formula	space group	method	plasma frequency [eV]	Fermi velocity v_F (rms) [×10⁵ m/s]	ρλ [×10⁻¹⁶ Ω m²]	lowest Drude plasma frequency [eV]	maximum plasma frequency [eV]	ρλ product along the best axis [×10⁻¹⁶ Ω m²]	measured
tetragonal Pd7MnGe2	I4/mmm	DFT (r2SCAN)	3.84	5.54	20.7	3.01	4.19	18.0	-
hcp Cu	-	DFT (r2SCAN)	8.99	10.6	6.60	8.86	9.23	6.57	Cu (Fm-3m): plasma energy 8.4 eV (300 K, infrared Drude fit)